At the r2SCAN meta-GGA level, Ti3Ni2Ir (space group Cmmm) shows a states at the Fermi level per eV per atom of its element (Ti 3d) of 0.80, a states at the Fermi level per eV per atom of its element (Ni 3d) of 0.43 and a states at the Fermi level per eV per atom of its element (Ir 5d) of 0.12. According to r2SCAN meta-GGA, ZnInGa6 (space group Pmm2) has a states at the Fermi level per eV per atom of its element (Zn 3d) of 0.012, a states at the Fermi level per eV per atom of its element (In 5s) of 0.092, a states at the Fermi level per eV per atom of its element (In 5p) of 0.24, a states at the Fermi level per eV per atom of its element (Ga 4s) of 0.083 and a states at the Fermi level per eV per atom of its element (Ga 4p) of 0.28. According to r2SCAN meta-GGA, Sr3Au6Ge2Si (space group P-3m1) has a states at the Fermi level per eV per atom of its element (Sr 4d) of 0.41, a states at the Fermi level per eV per atom of its element (Au 5d) of 0.077, a states at the Fermi level per eV per atom of its element (Ge 4s) of 0.023, a states at the Fermi level per eV per atom of its element (Ge 4p) of 0.48 and a states at the Fermi level per eV per atom of its element (Si 3p) of 0.41. According to r2SCAN meta-GGA, LaAuSn2 intermetallic (space group Immm) has a states at the Fermi level per eV per atom of its element (La 5d) of 0.53, a states at the Fermi level per eV per atom of its element (La 4f) of 0.12, a states at the Fermi level per eV per atom of its element (Au 5d) of 0.092, a states at the Fermi level per eV per atom of its element (Sn 5s) of 0.062 and a states at the Fermi level per eV per atom of its element (Sn 5p) of 0.26. According to r2SCAN meta-GGA, Zr4RhGe (zirconium rhodium germanide) (space group I422) has a states at the Fermi level per eV per atom of its element (Zr 4d) of 0.92, a states at the Fermi level per eV per atom of its element (Rh 4d) of 0.45, a states at the Fermi level per eV per atom of its element (Ge 4s) of 0.015 and a states at the Fermi level per eV per atom of its element (Ge 4p) of 0.17. According to r2SCAN meta-GGA, LaNi2Au intermetallic (space group Pmma) has a states at the Fermi level per eV per atom of its element (La 5d) of 0.44, a states at the Fermi level per eV per atom of its element (La 4f) of 0.046, a states at the Fermi level per eV per atom of its element (Ni 3d) of 0.52 and a states at the Fermi level per eV per atom of its element (Au 5d) of 0.059. At the r2SCAN meta-GGA level, Ta2Cr4Zn3C3 (tantalum chromium zinc carbide) (space group C2/c) shows a states at the Fermi level per eV per atom of its element (Ta 5d) of 0.36, a states at the Fermi level per eV per atom of its element (Cr 3d) of 0.43, a states at the Fermi level per eV per atom of its element (Zn 3d) of 0.010 and a states at the Fermi level per eV per atom of its element (C 2p) of 0.044. At the r2SCAN meta-GGA level, Sc4Ir2In5 intermetallic (space group P2/m) shows a states at the Fermi level per eV per atom of its element (Sc 3d) of 0.65, a states at the Fermi level per eV per atom of its element (Ir 5d) of 0.24, a states at the Fermi level per eV per atom of its element (In 5s) of 0.045 and a states at the Fermi level per eV per atom of its element (In 5p) of 0.41. At the r2SCAN meta-GGA level, RuNb3S6 (ruthenium niobium sulfide) (space group P6_322) shows a states at the Fermi level per eV per atom of its element (Ru 4d) of 0.74, a states at the Fermi level per eV per atom of its element (Nb 4d) of 0.33 and a states at the Fermi level per eV per atom of its element (S 3p) of 0.11. At the r2SCAN meta-GGA level, Sr5Pt3 intermetallic (space group P4/ncc) shows a states at the Fermi level per eV per atom of its element (Sr 4d) of 0.33 and a states at the Fermi level per eV per atom of its element (Pt 5d) of 0.075. According to r2SCAN meta-GGA, RhIrPt6 (space group P4/mmm) has a states at the Fermi level per eV per atom of its element (Rh 4d) of 2.01, a states at the Fermi level per eV per atom of its element (Ir 5d) of 1.89 and a states at the Fermi level per eV per atom of its element (Pt 5d) of 1.41. At the r2SCAN meta-GGA level, Ba2ScIrO6 (barium scandium iridium oxide) (space group Fm-3m) shows a states at the Fermi level per eV per atom of its element (Ba 5d) of 0.050, a states at the Fermi level per eV per atom of its element (Sc 3d) of 0.097, a states at the Fermi level per eV per atom of its element (Ir 5d) of 1.48 and a states at the Fermi level per eV per atom of its element (O 2p) of 0.18.